Computed values

Within r2SCAN, monoclinic NiSr₂Si₂ [No. 12] is found to have a volume of the conventional unit cell of 501.8 Å³ and a number of formula units Z of 4. monoclinic KHF [No. 12] was studied in PBEsol, where its volume of the conventional unit cell (Z = 4) equals 205.6 Å³ and its volume per atom equals 17.14 Å³. rhombohedral zinc hexafluorostannate [No. 148] was studied in PET-MAD-S 1.6+D3(BJ) (machine-learned potential), where its volume of the conventional unit cell (hexagonal axes) equals 308.4 Å³ and its number of formula units Z equals 3. CaBe2Ge2-type Pt₂LaGe₂ was studied in r2SCAN, where its volume of the conventional unit cell (10 atoms) equals 194.7 Å³. hexagonal Fe₃ErGe₂ [No. 191] was studied in r2SCAN, where its volume of the conventional unit cell (6 atoms) equals 91.02 Å³. Within LDA, hexagonal indium [No. 194] is found to have a volume of the conventional unit cell (4 atoms) of 99.71 Å³. monoclinic GaAuSiO₅ [No. 14] was studied in r2SCAN+rVV10, where its volume of the conventional unit cell (Z = 4) equals 371.2 Å³. CuSn(SO4)2 [P-1] was studied in r2SCAN+U, where its volume of the conventional unit cell (12 atoms) equals 142.2 Å³. orthorhombic In₆La₅Sr [No. 71] was studied in r2SCAN, where its volume of the conventional unit cell (Z = 2) equals 750.7 Å³ and its volume per atom equals 31.28 Å³. Within optB88-vdW, trigonal In₂H₂IBr₃ [No. 156] is found to have a volume of the conventional unit cell of 185.4 Å³, a number of atoms in the cell of 8 and a volume per atom of 23.17 Å³. Within r2SCAN, tetragonal AgIrCu₂ [No. 123] is found to have a volume of the conventional unit cell of 53.88 Å³ and a number of formula units Z of 1. tetragonal HgCd₄Te₅ [No. 82] was studied in PBEsol, where its volume of the conventional unit cell equals 684.3 Å³ and its number of formula units Z equals 2. trigonal Cd₂Zn₂Mg₂SSe₅ [No. 156] was studied in r2SCAN+rVV10, where its volume of the conventional unit cell equals 300.0 Å³ and its number of formula units Z equals 1. Within r2SCAN+rVV10, Mg2AsN3 [Cmc21] is found to have a volume of the conventional unit cell (24 atoms) of 285.6 Å³ and a volume per atom of 11.90 Å³. ZrAu3 [P63/mmc] was studied in HSE06, where its volume of the conventional unit cell (8 atoms) equals 147.8 Å³. Within PET-OMat-S (machine-learned potential), monoclinic Ga₂CuLiSe₃S [No. 8] is found to have a volume of the conventional unit cell (Z = 2) of 353.6 Å³. beta1-ZnNi [No. 123] was studied in PBE, where its volume of the conventional unit cell (2 atoms) equals 24.38 Å³ and its volume per atom equals 12.19 Å³. Within PBEsol, monoclinic Sn₂MgAs₂ [No. 12] is found to have a volume of the conventional unit cell of 236.2 Å³ and a number of formula units Z of 2. Within SG4, tetragonal PbSn₄Se₅ [No. 87] is found to have a volume of the conventional unit cell of 530.0 Å³ and a number of formula units Z of 2. Within HSE06, orthorhombic PdCs₂Se₂ [No. 71] is found to have a volume of the conventional unit cell (10 atoms) of 327.8 Å³ and a volume per atom of 32.78 Å³. Within r2SCAN, HfZrTiPd4As4 [Pm] is found to have a volume of the conventional unit cell of 194.4 Å³ and a number of atoms in the cell of 11. Within r2SCAN, AlScIrPt [F-43m] is found to have a volume of the conventional unit cell (Z = 4) of 247.6 Å³. Ca2Au2O5 [P42/m] was studied in PBE, where its volume of the conventional unit cell (Z = 2) equals 258.7 Å³. orthorhombic Nb₂Hf [No. 63] was studied in HISS, where its volume of the conventional unit cell (12 atoms) equals 234.2 Å³. Within PBEsol, trigonal RhRu₅ [No. 164] is found to have a volume of the conventional unit cell of 160.1 Å³ and a number of formula units Z of 2. Within r2SCAN, trigonal ordered YbIn₁.₅Ga₀.₅ [No. 156] is found to have a volume of the conventional unit cell of 148.4 Å³ and a number of atoms in the cell of 6. Within rVV10, cinnabar (mercuric sulfide) is found to have a volume of the conventional unit cell (Z = 3) of 150.4 Å³. orthorhombic WZrHf₂Si₄ [No. 25] was studied in PET-MAD-S 1.6 (machine-learned potential), where its volume of the conventional unit cell equals 136.5 Å³ and its number of formula units Z equals 1. Within PET-MAD-S 1.6 (machine-learned potential), rhombohedral Al₂Ga₂SbAs₃ [No. 160] is found to have a volume of the conventional unit cell (hexagonal axes) of 1171 Å³ and a number of atoms in the cell of 48. tetragonal SrLiSb [No. 129] was studied in r2SCAN, where its volume of the conventional unit cell equals 167.6 Å³ and its number of formula units Z equals 2. Within PBEsol, tetragonal ordered HgSe₀.₅S₀.₅ [No. 115] is found to have a volume of the conventional unit cell (4 atoms) of 108.9 Å³ and a volume per atom of 27.23 Å³. orthorhombic Au₄Rb₄Se₂TeS [No. 44] was studied in vdW-DF3-opt1, where its volume of the conventional unit cell (24 atoms) equals 760.8 Å³ and its volume per atom equals 31.70 Å³.